Simulation summary

Crystal, Symmetry, System, Functional, Result, experiment
Ag14AuAl, Amm2, -, DFT (r2SCAN), energy above the convex hull 26 meV per atom; E_coh 2.98 eV per atom; density of states at the Fermi level 0.25 per eV per atom; γ_band 9.3 mJ/(mol K²); ρ 10.5 g cm⁻³; formation energy with SOC -0.028 eV per atom, -
Sc3CoIn2, P4/mmm, "+2.4% biaxial strain in the (110) plane, other dimensions held", PBEsol+DMFT, γ_el 15.420 mJ/(mol K²), -
YSi, Pnma, -, DFT (r2SCAN), energy above the convex hull 0.0 meV per atom; E_coh 5.30 eV per atom; density of states at the Fermi level 0.45 per eV per atom; γ_band 2.14 mJ/(mol K²); ρ 4.47 g cm⁻³, YSi (Cmcm): density 4.515 g/cm³ (X-ray)
double perovskite Ca2InNbO6, -, -, DFT (r2SCAN), "C_V,m at 50 K 27 J/(mol K); C_V,m at 100 K 84 J/(mol K); C_V,m at 200 K 161 J/(mol K); C_V,m at 298 K 198 J/(mol K); C_V,m at 600 K 234 J/(mol K); C_V,m at 1000 K 244 J/(mol K)", -
La4B4ICl4, C2/m, -, r2SCAN+rVV10, energy above the convex hull 0.0 meV per atom; E_coh 5.46 eV per atom; density of states at the Fermi level 0.07 per eV per atom; γ_band 2.1 mJ/(mol K²); ρ 4.78 g cm⁻³; formation energy with SOC -1.703 eV per atom, -
TiTa4W5, P4/mmm, -, DFT (r2SCAN), energy above the convex hull 55 meV per atom; E_coh 7.68 eV per atom; density of states at the Fermi level 0.94 per eV per atom; γ_band 22.2 mJ/(mol K²); ρ 16.88 g cm⁻³; formation energy with SOC -0.042 eV per atom, -
CaMg6Cu6, Immm, -, DFT (r2SCAN), energy above the convex hull 42 meV per atom; E_coh 2.83 eV per atom; density of states at the Fermi level 0.40 per eV per atom; γ_band 12.3 mJ/(mol K²); ρ 4.34 g cm⁻³, -
La4Ag2In5, P2/m, -, DFT (r2SCAN), energy above the convex hull 114 meV per atom; E_coh 3.54 eV per atom; density of states at the Fermi level 0.79 per eV per atom; γ_band 20.5 mJ/(mol K²); ρ 7.25 g cm⁻³, -
La2Rh4PtGe3, P-4m2, -, DFT (r2SCAN), energy above the convex hull 102 meV per atom; E_coh 5.56 eV per atom; density of states at the Fermi level 0.56 per eV per atom; γ_band 13.3 mJ/(mol K²); ρ 9.77 g cm⁻³; formation energy with SOC -0.862 eV per atom, -
SrLaTi2O6, I-42m, -, r2SCAN+U, energy above the convex hull 11 meV per atom; density of states at the Fermi level 0.20 per eV per atom; γ_band 4.6 mJ/(mol K²); ρ 5.73 g cm⁻³, -
β-FeP4, -, -, DFT (r2SCAN), phonon contribution to the entropy (T = 50 K) 1.5 J/(mol K); phonon contribution to the entropy (T = 100 K) 12.0 J/(mol K); phonon contribution to the entropy (T = 200 K) 49.0 J/(mol K); phonon contribution to the entropy (T = 298 K) 84.5 J/(mol K); phonon contribution to the entropy (T = 600 K) 161.5 J/(mol K); phonon contribution to the entropy (T = 1000 K) 222.5 J/(mol K), -
Y3Ni2Ge7, Cmmm, -, DFT (r2SCAN), energy above the convex hull 42 meV per atom; E_coh 4.70 eV per atom; density of states at the Fermi level 0.29 per eV per atom; γ_band 8.2 mJ/(mol K²); ρ 6.75 g cm⁻³, -